Calculated properties

According to r²SCAN, monoclinic Ca3Si2N2 in P21/m has a computed band gap of 0.00 eV.

At the r2SCAN+rVV10 shifted to the HSE06 gap level, triclinic C4H12N6O3 in P-1 shows a refractive index at long wavelengths of 1.64, an electronic permittivity of 2.69, a refractive index at 589 nm of 1.66, a birefringence at long wavelengths of 0.238, a birefringence at 589 nm of 0.260 and a Abbe number of 37.

At the r²SCAN level, monoclinic hafnium carbide (Hf5C2) in Cm shows a density of 12.66 g/cm³, an energy above competing phases of 20 meV/atom, a cohesive energy of 7.36 eV/atom and a states at Fermi level of 0.40 per eV per atom.

At the r²SCAN level, pyrochlore Dy2V2O7 (remark: 4f moments left out) shows a largest atomic moment of 0.84 μB, a magnetisation of 0.19 T, a size of the spin polarisation at Fermi level of 100 % and a lead of parallel spins over the best other order of 10 meV per magnetic atom.

At the r2SCAN+rVV10 level, the (10-10) surface of Ga(IO3)3 in P63 shows a surface ionization energy of 7.75 eV.

At the HSE level, monoclinic FePd4Co2Pt2 intermetallic in C2/m (remark: doubtful: it includes the strain energy of another functional's geometry) shows an energy of mixing from FePd4Pt4 and FePd4Co4 in the C2/m structure of -75.99 meV/atom.

At the r2SCAN+rVV10 with HSE06 band edges level, substitutional Se on the Cl site in orthorhombic tungsten dioxydichloride in Pmc21 (atomic chemical potentials pinned by the products of host decomposition) (remark: further charges may be stable) shows a formation energy with Fermi level in mid gap of 1.00 eV.

At the r2SCAN+U+rVV10 level, rhombohedral rubidium cobalt manganese bromide (RbCo2MnBr8) in R-3 shows a nearest neighbours (Co–Br) of 2.36 Å, a nearest neighbours (Mn–Br) of 2.62 Å and a nearest neighbours (Rb–Br) of 3.77 Å.

According to r2SCAN+rVV10 shifted to the HSE06 gap, orthorhombic Sb2O2(SO4) in P21212 has an onset of direct absorption at 1 per μm of 5.35 eV, a computed onset above band gap of 0.14 eV, an onset of direct absorption at 10 per μm of 5.40 eV, a direct absorption at 589 nm of 0.00 per μm and an efficiency of an ideal solar cell 0.5 μm thick by direct absorption of 0.0 %.

According to r2SCAN+rVV10, substitutional Ge on the Ni site (next to 8 Fe and 4 Mn) in tetragonal Mn3Fe6PdNi2 intermetallic in P4mm (site fraction 1/8) (remark: doubtful) has a net spin moment of the cell of 118.3 μB.

According to r2SCAN+SOC, tetragonal NaPa(AsO4)2 in I-4m2 has a valence spin splitting of 0.00 meV and a conduction spin splitting of 33 meV.

At the r2SCAN+U level, VP3O9 in Cc shows a computed least direct gap of 1.71 eV.

At the r²SCAN level, trigonal GeSi7C8 in P-3m1 shows a density of 3.58 g/cm³, an energy above competing phases of 80 meV/atom and a cohesive energy of 6.27 eV/atom.

At the r2SCAN+rVV10 level, Fm-3m Au(100) on P63/mmc CuScO2(10-10) (remark: this method failed a lab check: work of separation) shows a work of separation of 0.958 J/m².

According to r2SCAN+SOC, IrSi3P2 in P1 has a valence spin splitting of 40 meV, a conduction spin splitting of 3 meV and a conduction spin splitting coefficient α of 0.25 eV Å.

At the HSE level, a monoclinic Cu2Ga2Se3S(1 1 -1) slab in C2 (top layer GaSe2, then Cu, from the bulk band edges) shows a surface ionization energy of 5.72 eV.